Simulation summary

formula	space group	system	theory	remark	calculated band gap E$_{g}$ [eV]
Fr$_{2}$HgPo$_{2}$	C2/m	-	HSE06	-	1.50
Ni$_{5}$GeAs	P4/mmm	-	HSE06	-	0.00
NaLiPtF6	P-31c	-	HSE06	-	4.88
RbHPo	Amm2	-	HSE06	-	0.00
C$_{11}$H$_{12}$ClNO$_{3}$	P$\bar{1}$	-	HSE06	-	3.55
Sc$_{2}$RuCu	Fm$\bar{3}$m	-	HISS	-	0.00
NbMoSe$_{3}$Te	Pmn2$_{1}$	ultrathin sheet, 1L nanosheet	HSE06+D3(BJ)	-	0.00
PdAuAgIn	I-4m2	-	optB86b-vdW	-	0.00
FeNi$_{14}$Sb	P4/mmm	-	r2SCAN	-	0.00
MnZrTiSe$_{4}$	Cm	-	HSE06	-	0.00
Pr$_{4}$CuS$_{3}$	R$\bar{3}$m	-	r2SCAN	4f levels left out	0.00
NaBeCrTe$_{3}$	Cmcm	-	HSE06	-	0.00
HfMn$_{2}$Ni$_{9}$	I4/mmm	67% unlike-species pairs, I4/mmm ordering	PBEsol	-	0.00
Sr$_{2}$BiMgO$_{6}$	P2$_{1}$/c	-	HSE06	-	0.22
C4H5ON2I	P-1	-	HSE06	-	4.58
LaPdCuGa(11$\bar{2}$0) surface	R3m	8.7 Å thin film	AM05	-	0.00
Ga$_{3}$S$_{7}$	Cc	-	r2SCAN+rVV10	-	2.16
BaLa7Mg5Nb3O24	P1	-	r2SCAN	-	3.64
SrSnBr$_{4}$	C2/m	-	HSE06	-	3.17
In$_{2}$AgSn$_{2}$	P3m1	-	HSE06	-	0.00
NiCO5	P1	spins parallel	r2SCAN+rVV10	-	1.15
AgTe3I	Pmna	-	r2SCAN+rVV10	-	1.09
KHgScF$_{6}$	P$\bar{3}$1c	-	HSE06	-	5.40
CsKGa2Br8	R-3	-	HSE06	-	4.94